Calculated properties

r2SCAN gives Au1 La1 S2 (space group Pbcm) a conventional cell volume (16 atoms) of 368.8 Å³ and a volume per atom of 23.05 Å³.

r2SCAN+D4 predicts that S1 Se1 Ti1 (space group P3̄m1) has a volume of the conventional unit cell (6 atoms) of 125.8 Å³ and a volume per atom of 20.97 Å³.

HSE06 gives Pb2 Se1 Te1 (space group R3̄m) a cell volume (hexagonal axes, 24 atoms) of 765.2 Å³.

PBEsol predicts that C54 RuAl₂ has a conventional cell volume of 328.8 Å³ and a number of atoms in the cell of 24.

r2SCAN gives C2 Pt1 S2 Sr5 (space group C2/m) a conventional cell volume of 2255 Å³ and a number of formula units Z of 8.

MS1 predicts that ScRuCoP2 (space group I-4m2) has a unit cell volume of 135.9 Å³, a number of atoms in the cell of 10 and a volume per atom of 13.59 Å³.

r2SCAN gives C6 Si5 Sn1 (space group C2) a volume of the conventional unit cell (Z = 2) of 267.3 Å³.

LDA predicts that B2 AuCd (space group Pm-3m) has a volume of the unit cell (2 atoms) of 35.38 Å³ and a volume per atom of 17.69 Å³.

PBE predicts that hcp Ru has a unit-cell volume of 27.53 Å³ and a number of atoms in the cell of 2.

r2SCAN+rVV10 predicts that I1 Te1 Ti1 (space group R3m) has a unit cell volume (hexagonal axes) of 1071 Å³, a number of atoms in the cell of 36 and a volume per atom of 29.75 Å³.

PBEsol predicts that Ge2 O8 Si1 Zr1 (space group Cmmm) has a cell volume (Z = 2) of 236.8 Å³.

GFN1-xTB (tight binding) predicts that S3 Se1 W6 (space group Amm2) has a unit cell volume of 332.6 Å³ and a number of formula units Z of 2.

PBE0-1/3+SOC predicts that Al1 O3 Pb1 (space group P3̄1m) has a unit cell volume of 143.9 Å³, a number of atoms in the cell of 10 and a volume per atom of 14.39 Å³.

PBEsol gives Nb2 Ta4 W3 (space group P3̄m1) a unit cell volume of 151.3 Å³ and a number of formula units Z of 1.

OFR2 gives Al1 As1 Cd1 Se1 (space group R3m) a volume of the conventional unit cell (hexagonal axes) of 300.7 Å³, a number of formula units Z of 3 and a volume per atom of 25.06 Å³.

r2SCAN gives Br6 Ge1 K2 (space group P2₁/c) a unit-cell volume of 565.9 Å³ and a number of formula units Z of 2.

PBE predicts that As2 Ga1 In1 (space group Cm) has a cell volume (24 atoms) of 640.2 Å³.

r2SCAN+U+rVV10 predicts that Co1 H6 Mo1 O6 (space group P2₁) has a unit-cell volume (Z = 2) of 234.4 Å³.

rev-vdW-DF2 predicts that Nb2Mo2CAs3 (space group P3m1) has a conventional cell volume (8 atoms) of 121.6 Å³.

r2SCAN gives InN (space group F-43m) a cell volume V of 125.0 Å³, a number of atoms in the cell of 8 and a volume per atom of 15.62 Å³.

PBEsol+D3(BJ) predicts that CH₄ (space group I4̄3m) has a cell volume V (10 atoms) of 90.83 Å³ and a volume per atom of 9.083 Å³.

HSE06 gives wurtzite ZnS a volume of the unit cell (4 atoms) of 80.00 Å³.

HSE06 predicts that Cs2Cd(CO3)2 (space group R-3m) has a cell volume (hexagonal axes) of 563.0 Å³ and a number of formula units Z of 3.

r2SCAN+rVV10 gives Ba1 Ir2 Si2 Sr1 (space group P4mm) a volume of the conventional unit cell of 155.3 Å³ and a number of formula units Z of 1.